Within r2SCAN, SrMg₂P₂ (P-3m1) is found to have a conventional cell volume of 116.2 Å³, a number of formula units Z of 1 and a volume per atom of 23.24 Å³.

Within MACE-MPA-0 (machine-learned potential), Y2HfGeO7 (Cm) is found to have a conventional cell volume (22 atoms) of 341.9 Å³.

Li₂GeO₃ (lithium metagermanate) (Cmc2₁) was studied in PBE, where its conventional cell volume (Z = 4) equals 264.2 Å³.

BaRa₂Al₃Si₃H₃ (R3) was studied in PET-MAD-S 1.6 (machine-learned potential), where its conventional cell volume (hexagonal axes, 36 atoms) equals 812.3 Å³.

Within rVV10, Ga2NP (P-3m1) is found to have a conventional cell volume of 145.6 Å³, a number of atoms in the cell of 8 and a volume per atom of 18.20 Å³.

Within SevenNet-0 (machine-learned potential), MgCu3O4 (P3m1) is found to have a conventional cell volume (Z = 1) of 94.36 Å³ and a volume per atom of 11.79 Å³.

monoclinic aluminium niobate was studied in LDA, where its conventional cell volume (24 atoms) equals 276.9 Å³.

Within LDA, SnPtS₄ (P-3m1) is found to have a conventional cell volume (6 atoms) of 114.4 Å³.

Cd2PbS2Te (P3m1) was studied in LDA, where its conventional cell volume equals 178.4 Å³, its number of formula units Z equals 1 and its volume per atom equals 29.74 Å³.

Within r²SCAN+rVV10, PtNi₂Co₃ (P4/mmm) is found to have a conventional cell volume of 69.25 Å³ and a number of atoms in the cell of 6.

Te₂As₂S (R-3m) was studied in PET-OMat-S+D3(BJ) (machine-learned potential), where its conventional cell volume (hexagonal axes) equals 372.0 Å³ and its number of atoms in the cell equals 15.

Hf₂CN₄ (P-3m1) was studied in r2SCAN, where its conventional cell volume equals 85.33 Å³ and its number of formula units Z equals 1.

Within r²SCAN+SOC, Ba₂Zn₄Al₂SiGe (Amm2) is found to have a conventional cell volume of 434.6 Å³ and a number of formula units Z of 2.

Hf2TaWS4Se4 (C2/m) was studied in r²SCAN+D3(BJ), where its conventional cell volume (24 atoms) equals 519.0 Å³.

Within LAK, rock-salt silver(I) bromide (Fm-3m) is found to have a conventional cell volume of 210.1 Å³, a number of atoms in the cell of 8 and a volume per atom of 26.26 Å³.

Zr₅Co₄Ni (P4/mmm) was studied in r2SCAN, where its conventional cell volume (Z = 1) equals 164.9 Å³.